Simulation summary

intermetallic Nb2VRh (No. 123) was studied in hybrid DFT (HSE06), where its elastic stiffness coefficient c44 equals -105.5 GPa. the scandium rhodium silicide Sc5Rh4Si10 (No. 127) was studied in DFT-PBEsol, where its ħΩ_p equals 3.0 eV, its Fermi-surface rms of the electron group velocity equals 0.36 ×10⁶ m/s, its density of states at the Fermi level for both spins equals 0.41 per eV per atom, its λep equals 0.79, its transport e-ph coupling strength (λtr) equals 0.84 and its λtr-weighted median phonon energy equals 15 meV.